DFT results

Compound  Space group  Method  Direction-averaged linear expansion coefficient αL(300 K) computed with the r2SCAN functional [ppm/K]  Average linear thermal expansion coefficient from 300 to 1000 K calculated with r2SCAN [ppm/K]  r2SCAN-calculated mean Grüneisen constant at 300 K  Isochoric temperature derivative of pressure at 300 K from r2SCAN [MPa/K]
ordered ScSe0.75S0.25  R-3m  r2SCAN, quasi-harmonic to first order  13.0  13.8  1.74  3.46
Ca2Ge3O8  C2/m  r2SCAN, quasi-harmonic to first order  7.94  9.5  1.31  3.39